First-principles data

Compound & Symmetry & Theory & E_f [eV/atom] \\
\hline
IrSc2Sn & P4/mmm, No. 123 & DFT-r2SCAN & -0.84 \\